Simulation summary

the bands' velocities (r2SCAN, with PBEsol's spin-orbit correction) run on BiY2S [R-3m], spin-orbit: if heavy finished: plasma energy in r2SCAN = 3.61 eV
r²SCAN run on Ti5CN4 [R-3m] finished: plasma energy in r2SCAN = 6.48 eV, resistivity at 300 K of a square wire 8 nm wide in r2SCAN = 28.2 μΩ cm, phonon-limited resistivity at 77 K by Ziman's formula in r2SCAN = 1.28 μΩ cm, Drude lifetime of the electrons at 300 K in r2SCAN = 6.1 fs, rise of the phonon-limited resistivity with temperature at 300 K in r2SCAN = 0.450 % per K, ratio of the highest to the lowest resistivity by direction in r2SCAN = 1.06